When monoclinic Zr₃Te₂S₄ (space group C2/m, monoclinic) is calculated with hybrid DFT (HSE06), the unit cell volume is 518.8 Å³, the number of formula units Z is 2 and the volume per atom is 28.82 Å³.
When tetragonal RuNiAl₂ (space group P4/mmm, tetragonal) is calculated with DFT (PBE), the unit cell volume is 51.62 Å³ and the number of atoms in the cell is 4.